Computed values

HfMoN2(102) surface (space group Pnma) / r2SCAN / γ_surf 2.15 J/m²
NaBi2FeO6 (space group R3), (0001) surface / r2SCAN+U (remark: may be polar) / γ_surf 0.95 J/m²
Ti5In4(110) surface (space group I4/mmm), thickness t = 7.1 Å / r2SCAN / γ_surf 1.76 J/m²
K2HgTe2 (space group C2/m), (001) surface, 8.4 Å film / r2SCAN / γ_surf 0.10 J/m²
CuMg2V2O8(10-1) surface (space group P21/c), O-terminated, with O and O beneath / r2SCAN / γ_surf 0.95 J/m²
ordered Ga0.2Al0.8As0.2Sb0.8(100) surface (space group Imm2), thickness t = 8.6 Å / rev-vdW-DF2 (remark: doubtful: it includes the strain energy of another functional's geometry) / γ_surf 0.68 J/m²
ordered GaSb0.75As0.25(110) surface (space group P-43m) / r2SCAN+rVV10 / γ_surf 0.69 J/m²
CoPt3 (space group Pm-3m), (111) surface / r2SCAN / γ_surf 1.73 J/m²
Rb4TeO5 (space group I4), (101) surface / r2SCAN (remark: may be polar) / γ_surf 0.43 J/m²
thortveitite-type Cd2As2O7(021) surface / r2SCAN / γ_surf 0.74 J/m²
DyTiFe5Co6(010) surface (space group Imm2) / r2SCAN / γ_surf 2.29 J/m²
PdGeO4(010) surface (space group Cmmm) / r2SCAN / γ_surf 1.39 J/m²
trechmannite (AgAsS2), (4-1-32) slab / r2SCAN+rVV10 / γ_surf 0.44 J/m²
Pb3CdS4(100) surface (space group Imm2), thickness t = 10.1 Å / HSE12+SOC (remark: doubtful: it includes the strain energy of another functional's geometry) / γ_surf 0.40 J/m²
Bi2O2Te(001) surface (space group I4/mmm) / r2SCAN (remark: may be polar) / γ_surf 0.99 J/m²
Ir3Si7(111) surface (space group Im-3m), terminated by half a layer of Si, with Ir3Si3 beneath / r2SCAN / γ_surf 1.44 J/m²
Gd3ScO6(111) surface (space group Ia-3) / r2SCAN / γ_surf 0.96 J/m²
CaBe2As2(0001) surface (space group P-3m1) / r2SCAN+rVV10 / γ_surf 0.71 J/m²
Ta2Cr2C3 (space group R-3m), (0001) surface / r2SCAN / γ_surf 1.58 J/m²
half-Heusler MgPdSb(110) surface (space group F-43m), thickness t = 11.1 Å / r2SCAN+SOC (remark: doubtful: it includes the strain energy of another functional's geometry) / γ_surf 0.94 J/m²
CrSi2(011) surface (space group Fddd), NM calculation / r2SCAN / γ_surf 2.16 J/m²
Pt3Al7(321) surface (space group Im-3m) / r2SCAN (remark: perhaps lowered by a distortion) / γ_surf 1.47 J/m²
Ag3O(10-10) surface (space group P-31m), O-terminated, with 2 Ag beneath / r2SCAN / γ_surf 0.86 J/m²
Ca2(C2O4)(O2) (space group C2/m), (111) slab / r2SCAN / γ_surf 0.28 J/m² [measured: Ca2(C2O4)(O2) (R-3c): surface energy 0.23 J/m² (single crystal, solid-vapour)]
YIr2GaSi(100) surface (space group P4/nmm), thickness t = 4.1 Å / r2SCAN+SOC / γ_surf 1.71 J/m²
TiW4(40-1) surface (space group C2/m) / r2SCAN / γ_surf 3.16 J/m²
YInV2O8(100) surface (space group I-4m2), thickness t = 3.5 Å / HISS (remark: doubtful: it includes the strain energy of another functional's geometry) / γ_surf 0.69 J/m²
ZnCrN2 (space group Pna21), (010) surface, ending in ZnCrN2 over ZnCrN2 and N / r2SCAN / γ_surf 1.58 J/m²
ScHf4Zn5(110) surface (space group P4/mmm), thickness t = 4.6 Å / HSE06 (remark: doubtful: it includes the strain energy of another functional's geometry) / γ_surf 1.83 J/m²
Ti2N2S(010) surface (space group Cmc21), thickness t = 11.8 Å / PET-MAD-S 1.6 (machine-learned potential) / γ_surf 1.27 J/m²
Ba4BiSe3(110) surface (space group Pm-3m) / r2SCAN+rVV10 / γ_surf 0.54 J/m²
Mg3Rh2Cu2CdSb4 (space group P-4m2), (114) surface / r2SCAN+rVV10 / γ_surf 1.12 J/m²